Simulation summary

crystal	symmetry	theory	result
AgLiS	Cmcm	vdW-DF-cx	volume of the conventional unit cell (Z = 4) 220.3 Å³
BaCu2MgP2	P-3m1	OFR2	volume of the conventional unit cell (Z = 1) 109.8 Å³; volume per atom 18.30 Å³
Ba2CaMoO6	C2/m	r²SCAN	volume of the conventional unit cell (20 atoms) 295.2 Å³
YInSc2Al2N6	Cm	PET-OMAD-S (machine-learned potential)	unit cell volume 263.7 Å³; number of atoms in the cell 24
Ir2SnGeSe8	P-1	optPBE-vdW	volume of the unit cell 285.9 Å³; number of formula units Z 1
InSn3	I4/mmm	GGA-PBE	volume of the conventional unit cell (8 atoms) 223.0 Å³; volume per atom 27.87 Å³
KO2PdRb	Imm2	r²SCAN	cell volume (Z = 2) 170.6 Å³
lead(II) sulfide	Cmcm	LDA	volume of the conventional unit cell (8 atoms) 192.3 Å³; volume per atom 24.04 Å³
ordered Hf0.5Zr0.5O2	P-4m2	SevenNet-l3i5 (machine-learned potential)	unit cell volume (6 atoms) 69.08 Å³
TaMnCu6	P4/mmm	r²SCAN	cell volume 103.1 Å³; number of formula units Z 1
O5Ti2V	C2/c	HSE	cell volume V 339.2 Å³; number of atoms in the cell 32
Co4Hf3Si4	Immm	r²SCAN	conventional cell volume (22 atoms) 301.6 Å³; volume per atom 13.71 Å³
AgBrCl2Sr	P21/m	r2SCAN+rVV10	unit cell volume (Z = 2) 294.2 Å³; volume per atom 29.42 Å³
AuCuGd2Ge2	Pmc21	r²SCAN	unit cell volume (Z = 2) 245.4 Å³
body-centered cubic palladium	-	GGA-PBE	unit cell volume 30.83 Å³; number of atoms in the cell 2
K2S4Zn3	P2/c	r²SCAN	cell volume (Z = 2) 411.1 Å³
NiO3Pd2	C2/c	r2SCAN+U	unit cell volume (Z = 4) 283.7 Å³
Cd2SSe2TeZn2	Cm	r²SCAN	unit cell volume 416.6 Å³; number of formula units Z 2
CePt	Cmcm	optB86b-vdW	volume of the conventional unit cell (Z = 4) 185.0 Å³
FePtV	Cmcm	r²SCAN	conventional cell volume (Z = 4) 165.7 Å³; volume per atom 13.81 Å³
CoFe6Ni3	Amm2	SOGGA	unit-cell volume 214.0 Å³; number of formula units Z 2
Al4TiW	Amm2	PW91	volume of the conventional unit cell 189.3 Å³; number of formula units Z 2; volume per atom 15.77 Å³
LaNaO6Pb2	P4/mmm	MACE-MPA-0 (machine-learned potential)	cell volume V 153.3 Å³; number of formula units Z 1
Cu3SiTe4	I-42m	r2SCAN+rVV10	volume of the unit cell (Z = 2) 404.0 Å³